1. D03 Fe3Ge: HSE06 hybrid DFT lowest optical phonon at the zone centre (negative if imaginary) 165.1 cm⁻¹
2. Sc5Sb2P (Pnma): r2SCAN meta-GGA states at the Fermi level per eV per atom of its element (Sc 3d) 0.92, states at the Fermi level per eV per atom of its element (Sb 5s) 0.004, states at the Fermi level per eV per atom of its element (Sb 5p) 0.053, states at the Fermi level per eV per atom of its element (P 3p) 0.049
3. orthorhombic Fe4La2Ra2O11 (Cmmm): r2SCAN+U energy above hull 0.0 meV/atom, density 7.41 g/cm³, formation energy with spin-orbit coupling -2.580 eV/atom
4. cubic CdS(110)/KrF2(112) stack: r2SCAN+rVV10 work of separation 3.34 J/m², shortest distance across 2.12 Å, interface dipole -0.994 eV
5. phenacite-type trigermanium tetranitride: DFT (PBEsol) lowest optical phonon at the zone centre (negative if imaginary) 105.5 cm⁻¹, mean lattice thermal conductivity at 300 K 48.22 W/(m K), lattice thermal conductivity across the c axis at 300 K 29.45 W/(m K), lattice thermal conductivity along the c axis at 300 K 85.76 W/(m K), mean lattice thermal conductivity at 300 K with a single isotope of each element 54.78 W/(m K)
6. cubic AlFe4Ti (F-43m): r2SCAN meta-GGA (remark: metallic, and in good metals electrons carry most of the heat) bulk over shear modulus 1.69, longitudinal sound speed 6.54 km/s, transverse sound speed 3.76 km/s, mean sound speed 4.18 km/s, Debye temperature 533 K, minimum lattice thermal conductivity 1.4 W/(m K)
7. orthorhombic Zn2Pt2Ta (Cmmm): r2SCAN meta-GGA plasma frequency 5.61 eV, rms Fermi velocity 7.62 ×10⁵ m/s, resistivity times mean free path 12.5 ×10⁻¹⁶ Ω m², lowest plasma frequency 3.13 eV, highest plasma frequency 6.63 eV, resistivity times mean free path along best axis 8.82 ×10⁻¹⁶ Ω m²
8. monoclinic ReCu2Cl6 (P21/c): HSE06 hybrid DFT theoretical least direct gap 2.35 eV, theoretical band gap with spin-orbit coupling 2.21 eV
9. Y3Si5 on AlGaSb2(110): r2SCAN with HSE06 band edges (remark: this method failed a lab check: a barrier's change between two contacts on one III–V crystal; this method failed a lab check: a barrier's change between two nitrides or other such compounds on Si or Ge) electron barrier 0.58 eV, hole barrier 0.27 eV
10. rhombohedral IrNi2Ba (R-3m): r2SCAN meta-GGA unscreened plasma energy of free electrons 3.30 eV, least unscreened plasma energy over polarisations 1.33 eV, lowest plasmon 9.10 eV, plasmonic quality −ε1/ε2 at 633 nm 0.25, sunlight absorbed by an opaque piece 44 %, daylight through a 10 nm film 29 %
11. tetragonal Co4MnHf5 (P4/mmm): r2SCAN meta-GGA resistivity times mean free path along worst axis 19.8 ×10⁻¹⁶ Ω m², spin polarisation of current 51 %
12. monoclinic Bi5SbS2Te7 (Cm): DFT-LDA hole mass (harmonic mean over directions) 0.303 m_e
13. monoclinic calcium metavanadate (C2/m): r2SCAN meta-GGA field gradient Vzz (Ca) 2.25 ×10²¹ V/m², field gradient's asymmetry (Ca) 0.39, quadrupole coupling size (Ca) 2.22 MHz, highest NQR line (Ca) 0.468 MHz, field gradient Vzz (V) 4.58 ×10²¹ V/m², field gradient's asymmetry (V) 0.84
14. tetragonal ScSrSi (P4/nmm): r2SCAN meta-GGA elastic constant (C11) 96.4 GPa, elastic constant (C12) 20.2 GPa, elastic constant (C13) 27.2 GPa, elastic constant (C33) 70.0 GPa, elastic constant (C44) 31.2 GPa, elastic constant (C66) 42.9 GPa
15. amorphous Ti17.1Lu14.3Zr4.3O64.3: r2SCAN+rVV10 (remark: a learned potential made the glass) Cahill-Pohl minimum thermal conductivity at 300 K 0.96 W/(m K), Cahill-Pohl minimum thermal conductivity at high temperature 1.1 W/(m K), longitudinal speed of sound 4.99 km/s, transverse speed of sound 2.65 km/s
16. α-W(110)/Y2Si2O7(010) stack: r2SCAN+rVV10 shortest distance across 2.17 Å, interface dipole 3.19 eV
17. tetragonal MnEuSrO4 (I4mm): r2SCAN+U site moments (Eu) 6.34 μB, site moments (Mn) -3.07 μB
18. trigonal NiCdIO6 (P-31c): HSE06 hybrid DFT theoretical least direct gap 2.50 eV, theoretical band gap with spin-orbit coupling 2.34 eV
19. orthorhombic ZnBa8 (Fmmm): r2SCAN meta-GGA volume 60.0 Å³ per atom
20. monoclinic ScTlF4 (C2/c): r2SCAN meta-GGA electrons per atom (filled shells, Tl 6s) 1.8, band centre from the valence band top (filled shells, Tl 6s) -1.85 eV, electrons per atom (filled shells, Tl 6p) 0.4, band centre from the valence band top (filled shells, Tl 6p) -2.90 eV, electrons per atom (filled shells, Sc 3d) 1.0, band centre from the valence band top (filled shells, Sc 3d) -3.98 eV
21. orthorhombic Sn5Cu6Y3 (Immm): r2SCAN meta-GGA absorption of a small sphere in water (400 to 700 nm) 14 μm²/μm³, absorption of a small sphere in water (700 to 1350 nm) 4.3 μm²/μm³
22. monoclinic GeIBr2 (C2/m), at 2 GPa: RS-DDH theoretical smallest direct gap 3.935 eV
23. cubic barium samarium niobate (Fm-3m), mobile holes (h⁺): r2SCAN+SOC Seebeck coefficient at 900 K (doping 1e+18 per cm³) 882 μV/K, Seebeck coefficient at 900 K (doping 1e+19 per cm³) 684 μV/K, Seebeck coefficient at 900 K (doping 1e+20 per cm³) 486 μV/K, Seebeck coefficient at 900 K (doping 1e+21 per cm³) 289 μV/K
24. hexagonal CuMgSe2 (P-6m2): DFT (PBEsol) volume 21.7 Å³ per atom